First-principles data

compound & symmetry & system & theory & remark & result & measured \\
\hline
Ti$_{2}$FeMnO$_{6}$ & P1, triclinic & for T = 300 K & r2SCAN+U & - & lattice thermal conductivity 7.4 W/(m K); isotopically pure lattice thermal conductivity 7.4 W/(m K); lattice thermal conductivity in 100 nm grains 4.8 W/(m K); lattice thermal diffusivity 2.5 mm²/s; isochoric heat capacity 2.96 MJ/(m³ K); heat capacity weighted anharmonic linewidth percent of frequency 2.6 & - \\
Y5ScN6 & C2/m & - & GW (G0W0 from r2SCAN) & - & calculated band gap 1.14 eV & - \\
GaN & P4$_{2}$/mnm, tetragonal & - & PBEsol+D3(BJ) & doubtful: it includes the strain energy of another functional's geometry & energy relative to the wurtzite structure 66.75 meV/atom & - \\
Y$_{2}$CaO$_{4}$ & Fd$\bar{3}$m, cubic & - & r²SCAN & - & hydrostatic bulk modulus 120 GPa & - \\
LiCa2AtO6 & R-3 & - & r²SCAN & - & electron mass (in the ab plane) 1.4 m_e; electron mass (along c) 0.64 m_e & - \\
RbK2InCl4 & P2/m & -1.5% biaxial strain in the (001) plane & r²SCAN & - & lowest optical phonon at the zone centre (negative if imaginary) 27.87 cm⁻¹; mean electronic relative permittivity 2.753; long-wavelength refractive index (mean over directions) 1.659 & - \\
Mn$_{2}$Li$_{2}$As$_{2}$H & I4/mmm, tetragonal & - & r²SCAN & - & reflectance (450 nm) 30 %; reflectance (550 nm) 27 %; reflectance (633 nm) 35 %; reflectance (650 nm) 36 % & - \\
Be$_{6}$Cu$_{3}$Co$_{5}$ & P4/mmm, tetragonal & double counting: fixed, bands: r2scan, kelvin: 600 & r2SCAN+DMFT at 600 K with a fixed double counting, paramagnetic & - & paramagnet's gap by DMFT 0.0 eV; paramagnet's largest lasting local moment along one axis by DMFT 0.92 μB; largest instantaneous local moment along one axis by DMFT 1.58 μB & - \\
β-NbON & - & small electron polaron & r²SCAN & no self-trapped carrier was found & trapping energy 0.00 eV & - \\
Al$_{4}$AuSc$_{5}$ & P4/mmm, tetragonal & point defect V$_{Sc}^{×}$ (site 2 of 3), 40-atom cell, chemical potentials of the pure elements & HSE & doubtful: it includes the strain energy of another functional's geometry & defect formation energy 1.13 eV & - \\
TiTa4W3 & Pmmm & - & r²SCAN & - & bulk modulus 228 GPa & - \\
MgCa$_{2}$O$_{3}$ & P$\bar{3}$m1, trigonal & - & r²SCAN & - & lowest optical phonon at the zone centre (negative if imaginary) 166.3 cm⁻¹ & - \\
CaTaNO2 & I4/mcm & - & LAK & - & hole mass (harmonic mean over directions) 0.396 m_e & - \\
Pd13Cu3 & Amm2 & - & r²SCAN & - & magnetisation 0.15 T; spin polarisation at Fermi level -33 % & - \\
Ca7MnHf6N14 & R-3 & - & r²SCAN & the magnetic order is undecided & largest atomic moment 2.91 μB; magnetisation 0.10 T; lead of parallel spins over the best other order 0.0 meV per magnetic atom & - \\
Al$_{3}$Co$_{2}$ & I4/mmm, tetragonal & - & r²SCAN & - & mean Bader basin volume (Co) 20.1 Å³; mean Bader basin volume (Al) 6.9 Å³ & - \\
Sr3Al2Si2 & Immm & - & r2SCAN+SOC & The undoped crystal's own electrons and holes change the coefficient by 10 μV/K or more up to 10²¹ per cm³ at 300 K, up to 10²¹ at 600 K and up to 10²¹ at 900 K, and the second set's often at heavier doping and lower temperature too. Those values, of which some even have their sign reversed, hang on the overlap, and on giving electrons and holes the same relaxation time. r2SCAN can close a real gap. HSE06 gives these bands no gap & undoped conductivity over relaxation time (a, 300 K) 190 ×10¹⁸ per Ω m s; undoped conductivity over relaxation time (a, 600 K) 190 ×10¹⁸ per Ω m s; undoped conductivity over relaxation time (a, 900 K) 180 ×10¹⁸ per Ω m s; undoped conductivity over relaxation time (b, 300 K) 140 ×10¹⁸ per Ω m s; undoped conductivity over relaxation time (b, 600 K) 140 ×10¹⁸ per Ω m s; undoped conductivity over relaxation time (b, 900 K) 130 ×10¹⁸ per Ω m s & - \\
kesterite-type ZnCu$_{2}$SiTe$_{4}$ & - & NM calculation & HSE & - & energy of formation -0.32 eV/atom & - \\
PtCaGe$_{2}$ & Immm, orthorhombic & - & HSE06+SOC & - & undoped conductivity over relaxation time (a, 300 K) 510 ×10¹⁸ per Ω m s; undoped conductivity over relaxation time (a, 600 K) 510 ×10¹⁸ per Ω m s; undoped conductivity over relaxation time (a, 900 K) 500 ×10¹⁸ per Ω m s; undoped conductivity over relaxation time (b, 300 K) 120 ×10¹⁸ per Ω m s; undoped conductivity over relaxation time (b, 600 K) 120 ×10¹⁸ per Ω m s; undoped conductivity over relaxation time (b, 900 K) 120 ×10¹⁸ per Ω m s & - \\
amorphous As30Ge11Te43S16 & - & - & r2SCAN+rVV10 & a learned potential made the glass; this method failed its lab check; its conductivities tend to be low & Allen-Feldman thermal conductivity (100 K) 0.120 W/(m K); Allen-Feldman thermal conductivity (150 K) 0.126 W/(m K); Allen-Feldman thermal conductivity (200 K) 0.128 W/(m K); Allen-Feldman thermal conductivity (250 K) 0.129 W/(m K); Allen-Feldman thermal conductivity (400 K) 0.130 W/(m K); Allen-Feldman thermal conductivity (500 K) 0.131 W/(m K) & - \\
TiS$_{2}$ & P$\bar{3}$m1, trigonal & - & HSE06+D3 & - & calculated least direct gap 1.07 eV; density 3.47 g/cm³; energy above competing phases -26 meV/atom & density = 3.22 g/cm³ (hexagonal) \\
RhNb$_{4}$Ti$_{4}$ & I4/mmm, tetragonal & - & r²SCAN & - & calculated band gap 0.00 eV & - \\
C24H22I6S6 & P-1 & - & HSE & - & calculated band gap 1.44 eV & - \\
Al$_{2}$Ni$_{5}$ & Cccm, orthorhombic & - & r²SCAN & - & unscreened plasma energy of free electrons 2.90 eV; least unscreened plasma energy over polarisations 2.56 eV; lowest plasmon 16.86 eV; plasmonic quality −ε1/ε2 at 633 nm 0.49; sunlight absorbed by an opaque piece 36 %; daylight through a 10 nm film 25 % & - \\
ordered CdTe$_{0.75}$Se$_{0.25}$ & Pmm2, orthorhombic & point defect Se$_{Cd}$, on the 1a site, fractional coordinates 0, 0, 0 & HSE & further charges may be stable & transition level above valence band (+2/+1) 0.03 eV; transition level below conduction band (+2/+1) 1.36 eV; transition level above valence band (+1/0) 0.28 eV; transition level below conduction band (+1/0) 1.12 eV; transition level above valence band (0/-2) 1.35 eV; transition level below conduction band (0/-2) 0.05 eV & - \\
GdKGeSe$_{4}$ & P2$_{1}$, monoclinic & - & r2SCAN+rVV10 & - & field gradient Vzz (K) 0.85 ×10²¹ V/m²; field gradient's asymmetry (K) 0.23; quadrupole coupling size (K) 1.24 MHz; highest NQR line (K) 0.623 MHz; field gradient Vzz (Gd) -7.20 ×10²¹ V/m²; field gradient's asymmetry (Gd) 0.48 & - \\
Zn$_{3}$LaSb$_{3}$ & P6$_{3}$/mmc, hexagonal & - & r2SCAN+rVV10 & - & calculated least direct gap 0.23 eV; calculated band gap with spin-orbit coupling 0.00 eV & - \\
PtCo$_{2}$W & I$\bar{4}$m2, tetragonal & - & HSE & doubtful: it includes the strain energy of another functional's geometry & energy of formation -0.13 eV/atom & - \\
InAu$_{2}$Ba & P6$_{3}$/mmc, hexagonal & - & r²SCAN & - & permittivity at 633 nm (ε1) -5.1; permittivity at 633 nm (ε2) 9.0 & - \\
MnSr$_{2}$As$_{2}$ & Cmc2$_{1}$, orthorhombic & - & r2SCAN+rVV10 shifted to the HSE06 gap & - & calculated onset above band gap 0.33 eV; onset of direct absorption at 10 per μm 2.35 eV; direct absorption at 589 nm 3.3 per μm; efficiency of an ideal solar cell 0.5 μm thick by direct absorption 19.2 % & - \\
Ni$_{6}$TaHf & P$\bar{6}$m2, hexagonal & - & HSE & - & lowest optical phonon at the zone centre (negative if imaginary) 90.99 cm⁻¹ & - \\
Sn$_{3}$TeS$_{8}$ & R$\bar{3}$m, rhombohedral & - & r2SCAN+rVV10 & - & electrons per atom (filled shells, Sn 5s) 1.2; band centre from the valence band top (filled shells, Sn 5s) -8.37 eV; electrons per atom (filled shells, Sn 5p) 2.0; electrons per atom (filled shells, Te 5s) 2.0; band centre from the valence band top (filled shells, Te 5s) -11.14 eV; electrons per atom (filled shells, Te 5p) 3.0 & - \\